{"compound": "Zr3AlC", "space_group": "Cmcm", "method": "DFT (r2SCAN)", "elongation ratio of the Wulff shape": 1.07, "Wulff shape flatness": 1.12, "fractional area of the dominant set of symmetry-equivalent faces on the Wulff polyhedron [%]": 28, "area-averaged γ of the equilibrium crystal shape (ECS) [J/m2]": 1.96, "formation energy of a 5 nm nanoparticle [eV per atom]": -0.397, "Wulff crystal sphericity": 0.94}